First-principles data

| Compound | Symmetry | Method | Result |
|---|---|---|---|
| Cu3MnO6 | No. 65 | r²SCAN+U | unscreened plasma energy of free electrons 1.56 eV; least unscreened plasma energy over polarisations 0.68 eV; lowest plasmon 6.32 eV; sunlight absorbed by an opaque piece 61 %; daylight through a 10 nm film 36 %; width of hyperbolic range 0.07 eV |
| BaMg3 | No. 225 | r2SCAN | unscreened plasma energy of free electrons 3.06 eV; lowest plasmon 9.59 eV; plasmonic quality −ε1/ε2 at 633 nm 0.20; sunlight absorbed by an opaque piece 40 %; daylight through a 10 nm film 23 %; mean interband ε2 from 800 to 2500 nm 28 |
| RhAgZn6 | No. 25 | r2SCAN | unscreened plasma energy of free electrons 6.30 eV; least unscreened plasma energy over polarisations 5.04 eV; lowest plasmon 13.07 eV; plasmonic quality −ε1/ε2 at 633 nm 0.42; sunlight absorbed by an opaque piece 33 %; daylight through a 10 nm film 28 % |
| Nb12Ge3As | No. 47 | r2SCAN | unscreened plasma energy of free electrons 3.19 eV; least unscreened plasma energy over polarisations 3.13 eV; lowest plasmon 19.94 eV; sunlight absorbed by an opaque piece 39 %; daylight through a 10 nm film 16 %; width of hyperbolic range 0.00 eV |
| RuRh2IrGa4 | No. 166 | r2SCAN | unscreened plasma energy of free electrons 5.22 eV; least unscreened plasma energy over polarisations 5.06 eV; lowest plasmon 19.82 eV; sunlight absorbed by an opaque piece 47 %; daylight through a 10 nm film 26 %; width of hyperbolic range 0.00 eV |
| Y2Si | No. 63 | r2SCAN | unscreened plasma energy of free electrons 1.75 eV; least unscreened plasma energy over polarisations 1.48 eV; lowest plasmon 13.97 eV; sunlight absorbed by an opaque piece 49 %; daylight through a 10 nm film 23 %; width of hyperbolic range 0.00 eV |
| Ti2Cu2Au | P4/mbm | r2SCAN | unscreened plasma energy of free electrons 3.38 eV; least unscreened plasma energy over polarisations 2.15 eV; lowest plasmon 13.46 eV; sunlight absorbed by an opaque piece 45 %; daylight through a 10 nm film 19 %; width of hyperbolic range 0.00 eV |
| BaRhAl4 | No. 51 | r2SCAN | unscreened plasma energy of free electrons 3.50 eV; least unscreened plasma energy over polarisations 2.97 eV; lowest plasmon 12.62 eV; sunlight absorbed by an opaque piece 47 %; daylight through a 10 nm film 26 %; width of hyperbolic range 0.00 eV |
| Sc3CoGa5 | No. 189 | r2SCAN | unscreened plasma energy of free electrons 3.14 eV; lowest plasmon 14.99 eV; sunlight absorbed by an opaque piece 46 %; daylight through a 10 nm film 21 %; width of hyperbolic range 0.00 eV; mean interband ε2 from 800 to 2500 nm 28 |
| La2CoNiC | No. 123 | r2SCAN | unscreened plasma energy of free electrons 3.11 eV; least unscreened plasma energy over polarisations 2.78 eV; lowest plasmon 9.59 eV; plasmonic quality −ε1/ε2 at 633 nm 0.14; sunlight absorbed by an opaque piece 45 %; daylight through a 10 nm film 26 % |
| Y2ZrNbN4 | P2/m | r2SCAN | unscreened plasma energy of free electrons 5.22 eV; least unscreened plasma energy over polarisations 4.73 eV; lowest plasmon 2.52 eV; width of clear window above plasmon 0.00 eV; plasmonic quality −ε1/ε2 at 633 nm 1.3; sunlight absorbed by an opaque piece 36 % |
| AgSF | No. 2 | r2SCAN | unscreened plasma energy of free electrons 2.00 eV; least unscreened plasma energy over polarisations 0.47 eV; lowest plasmon 3.01 eV; width of clear window above plasmon 0.00 eV; sunlight absorbed by an opaque piece 59 %; daylight through a 10 nm film 56 % |
| Lu3Pd5 | Cmcm | r2SCAN | unscreened plasma energy of free electrons 3.86 eV; least unscreened plasma energy over polarisations 3.09 eV; lowest plasmon 11.58 eV; plasmonic quality −ε1/ε2 at 633 nm 0.11; sunlight absorbed by an opaque piece 43 %; daylight through a 10 nm film 30 % |
| Mg2Pd4Au3 | C2/m | r2SCAN | unscreened plasma energy of free electrons 5.34 eV; least unscreened plasma energy over polarisations 4.63 eV; plasmonic quality −ε1/ε2 at 633 nm 0.43; sunlight absorbed by an opaque piece 36 %; daylight through a 10 nm film 29 %; width of hyperbolic range 0.00 eV |
| YNiIrGe2 | No. 129 | r2SCAN | unscreened plasma energy of free electrons 4.15 eV; least unscreened plasma energy over polarisations 2.73 eV; lowest plasmon 18.45 eV; sunlight absorbed by an opaque piece 46 %; daylight through a 10 nm film 25 %; width of hyperbolic range 0.00 eV |
| Ti8C3N2 | C2/m | r2SCAN | unscreened plasma energy of free electrons 2.72 eV; least unscreened plasma energy over polarisations 2.14 eV; lowest plasmon 17.39 eV; sunlight absorbed by an opaque piece 47 %; daylight through a 10 nm film 28 %; width of hyperbolic range 0.00 eV |